Computed values

r2SCAN predicts that the (0001) surface of trigonal Sr10O25P6 (P3) (remark: may be polar) has a specific surface energy of 0.7 J m⁻².

r2SCAN gives the (101) surface of orthorhombic GaCu2F6 (Pnnm) (terminated by F over CuF) a specific surface energy of 0.2 J m⁻².

r2SCAN gives the (101) surface of PtPd2Al (I4/mcm) (11.1 Å film) a specific surface energy of 1.6 J m⁻².

r2SCAN gives the (20-1) surface of Zn3Al2S6 (C2) a specific surface energy of 0.6 J m⁻².

r²SCAN+rVV10 gives the (111) surface of monoclinic SiClF3 (P2_1) a specific surface energy of 0.1 J m⁻².

r2SCAN gives the (011) surface of Zr3P (Pnma) a specific surface energy of 1.9 J m⁻².

r2SCAN gives the (100) surface of tetragonal VBO4 (I-4) a specific surface energy of 0.3 J m⁻².

r2SCAN gives the (10-14) surface of NASICON-type CaTi4P6O24 (terminated by O over Ti2O3, O and PO) a specific surface energy of 0.9 J m⁻².

r2SCAN predicts that the (101) surface of tetragonal TcTa2O7 (I-4m2) (remark: may be polar) has a specific surface energy of 1.3 J m⁻².

r2SCAN gives the (10-10) surface of hexagonal AlPt2Y3Mg3 (P-62m) (19.3-Å-thick slab) a specific surface energy of 1.3 J m⁻².

r²SCAN+U predicts that the (0001) surface of Ba8Mn3Os4WO24 (R-3m) has a specific surface energy of 1.2 J m⁻².

r2SCAN predicts that the (100) surface of Ni2SiO4 spinel (remark: may be polar) has a specific surface energy of 2.2 J m⁻².

r²SCAN+rVV10 gives the (100) surface of tetragonal C4H6AgN3 (I-42d) (terminated by 2 H over NH2 (out of C2NH2), 2 C, 2 C (out of C2NH2) and 2 H) a specific surface energy of 0.2 J m⁻².

r2SCAN predicts that the (111) surface of B2 MoW (Pm-3m) (terminated by a half layer of Mo over W) has a specific surface energy of 3.7 J m⁻².

r2SCAN predicts that the (011) surface of orthorhombic AlNiBO4 (Pnma) has a specific surface energy of 1.6 J m⁻².

r2SCAN gives the (110) surface of orthorhombic NiZrB4 (Cmmm) (11.2-Å-thick slab) a specific surface energy of 3.2 J m⁻².

r2SCAN gives the (21-31) surface of rhombohedral NiCo3Ta2 (R-3m) a specific surface energy of 2.9 J m⁻².

r2SCAN gives the (130) surface of orthorhombic ZnYRbTe3 (Cmcm) (remark: perhaps lowered by a distortion) a specific surface energy of 0.3 J m⁻².

r2SCAN gives the (0001) surface of hexagonal Sn2Zn3Rh2 (P6_3/mmc) a specific surface energy of 0.9 J m⁻².

r2SCAN predicts that the (02-21) surface of NiPt3Al6 (P-3m1) (no spin) has a specific surface energy of 1.4 J m⁻².

r2SCAN gives the (001) surface of YRhSi (Pnma) (ending in Y over Si) a specific surface energy of 1.7 J m⁻².

r2SCAN predicts that the (2-1-11) surface of trigonal AlGaOs (P3_112) has a specific surface energy of 2.0 J m⁻².

r2SCAN predicts that the (100) surface of monoclinic AgSnO5As (C2/c) (terminated by O over O and AgSnOAs) has a specific surface energy of 0.6 J m⁻².

r2SCAN predicts that the (10-1) surface of monoclinic LaBaBS4 (P2_1/m) (terminated by La over 2 S) has a specific surface energy of 0.5 J m⁻².

PBEsol gives the (01-12) surface of trigonal Mn8Ti3Zr (P3m1) (spin polarization neglected) a specific surface energy of 3.1 J m⁻².

PBEsol predicts that the (10-10) surface of hexagonal Au6Ba2Ge3 (P-62m) (6.8-Å-thick slab) has a specific surface energy of 0.8 J m⁻².

r2SCAN gives the (01-12) surface of Sc2O2S (P-3m1) a specific surface energy of 1.0 J m⁻².

r2SCAN predicts that the (210) surface of orthorhombic Cd2SiO4 (Pnma) has a specific surface energy of 0.7 J m⁻².

r2SCAN gives the (01-12) surface of rhombohedral InRh3Ca2 (R-3m) a specific surface energy of 1.2 J m⁻².

r2SCAN predicts that the (11-20) surface of hexagonal ReV3Hf2 (P6_3/mmc) has a specific surface energy of 2.7 J m⁻².

r2SCAN predicts that the (301) surface of tetragonal Ni4Nb4TaP4 (I4/m) (spin polarization neglected) has a specific surface energy of 2.2 J m⁻².

r2SCAN predicts that the (001) surface of orthorhombic BeCoRe (Imma) has a specific surface energy of 3.2 J m⁻².